First-principles data

r²SCAN predicts that SrMg9Zn2 in I4_1/amd has a shear modulus of 31.3 GPa, a modulus of elasticity in tension of 74.3 GPa, a Poisson's ratio of 0.19, a D_calc of 2.63 g/cm³, an inverse volume compressibility of 39.6 GPa and an AU of 0.00.